Simulation summary

Bf-TiB by r²SCAN => elastic constant (C11) 428 GPa, elastic constant (C12) 114 GPa, elastic constant (C13) 86.0 GPa, elastic constant (C22) 450 GPa, elastic constant (C23) 59.9 GPa, elastic constant (C33) 545 GPa
HfZr₂Si₂ (P4/mbm, tetragonal) by r²SCAN => elastic constant (C11) 295 GPa, elastic constant (C12) 62.6 GPa, elastic constant (C13) 91.2 GPa, elastic constant (C33) 206 GPa, elastic constant (C44) 118 GPa, elastic constant (C66) 92.3 GPa
CaPd9Bi2 (P4/mmm) by r²SCAN => elastic constant (C11) 180 GPa, elastic constant (C12) 106 GPa, elastic constant (C13) 108 GPa, elastic constant (C33) 172 GPa, elastic constant (C44) 56.9 GPa, elastic constant (C66) 51.1 GPa
RhPtSi (F4̄3m, cubic) by r²SCAN => elastic constant (C11) 439 GPa, elastic constant (C12) 130 GPa, elastic constant (C44) 56.2 GPa
Sc₂Rh₄Ir₂B (I4/mmm, tetragonal) by r²SCAN => elastic constant (C11) 382 GPa, elastic constant (C12) 141 GPa, elastic constant (C13) 167 GPa, elastic constant (C33) 380 GPa, elastic constant (C44) 127 GPa, elastic constant (C66) 98.3 GPa
Ti3NbB4 (Pm) by r²SCAN => elastic constant (C46) -7.7 GPa
MoO3 (P-1) by r²SCAN => elastic constant (C11) 98.5 GPa, elastic constant (C12) 36.8 GPa, elastic constant (C13) 23.9 GPa, elastic constant (C22) 62.0 GPa, elastic constant (C23) 17.4 GPa, elastic constant (C33) 67.5 GPa
Y₂Fe₂B₂C (C2/m, monoclinic) by r²SCAN => elastic constant (C44) 59.5 GPa, elastic constant (C55) 84.6 GPa, elastic constant (C66) 81.6 GPa, elastic constant (C15) 1.1 GPa, elastic constant (C25) 17.5 GPa, elastic constant (C35) -30.5 GPa